Computed values

orthorhombic NOF [P212121] by DFT-LDA => volume of the conventional unit cell (12 atoms) 152.0 Å³